Sc₃Hf₂In₃ in Immm was studied in DFT (r2SCAN), where its density of electronic states at εF equals 0.62 per eV per atom. Within DFT (r2SCAN), HgCr₅Se₈ in C2/m is found to have a density of electronic states at εF of 0.29 per eV per atom. Hf3Ru2Au in P4/mmm was studied in DFT (r2SCAN), where its density of electronic states at εF equals 0.41 per eV per atom. Within DFT (r2SCAN), CaHf2Pt2 in I4/mmm is found to have a density of electronic states at εF of 0.37 per eV per atom.